[r2SCAN with spin–orbit coupling] SiSeS (Ima2, #46), holes: highest power factor over relaxation time (300 K) = 12 ×10¹⁰ W/(m K² s), highest power factor over relaxation time (600 K) = 24 ×10¹⁰ W/(m K² s), highest power factor over relaxation time (900 K) = 31 ×10¹⁰ W/(m K² s)